Simulation summary

Calculations on NiPtAl2 [P4/mmm, no. 123] (uniaxial strain ε = +1.6% along [001]) with DFT-HSE06 yield a min. optical phonon freq. at Γ (imag. as negative) of 86.38 cm⁻¹.

With DFT-r2SCAN, we obtain for La2CuGaAl6 [P4mm, no. 99] an enthalpy of formation of -0.5 eV/atom.

Calculations on FrCuCl6 [P-1, no. 2] with r2SCAN with spin–orbit coupling yield a spin-splitting energy ΔE (VB) of 0.00 meV, a valence-band linear Rashba/Dresselhaus spin-splitting coefficient of 0.00 eV Å, an energy separation of the spin-split conduction bands of 0.00 meV and a conduction-band spin-splitting constant α of 0.00 eV Å.

With MACE-MPA-0+D3(BJ) (machine-learned potential), we obtain for a two-dimensional structure of ordered Hf0.5Zr0.5STe [P2/m, no. 10] (1L) a cleavage energy of 0.4 J/m².